Computed values

r2SCAN predicts that Ca2Rh5B4 in Fmmm has a SC transition temperature (mu star = 0.10) of 10 K and a SC transition temperature (mu star = 0.16) of 5.3 K. r2SCAN gives Mg8Rh4B in Fd-3m a SC transition temperature (mu star = 0.10) of 0.62 K and a SC transition temperature (mu star = 0.16) of 0.00 K. r2SCAN predicts that ThCr2Si2-type BaRh2As2 has a SC transition temperature (mu star = 0.10) of 1.9 K and a SC transition temperature (mu star = 0.16) of 0.60 K. r2SCAN predicts that hP12-WB2 in P63/mmc has a SC transition temperature (mu star = 0.10) of 0.65 K and a SC transition temperature (mu star = 0.16) of 0.00 K.